Simulation summary

Task: estimate the DFT (r2SCAN) result for TaNi6Zn (space group P-6m2, hexagonal).
Answer: density of states within about 0.2 eV of the Fermi level 0.660 states/eV per atom

Task: estimate the vdW-DF-C09 result for BaCuSn (space group P63/mmc, hexagonal).
Answer: density of states within about 0.2 eV of the Fermi level 0.971 states/eV per atom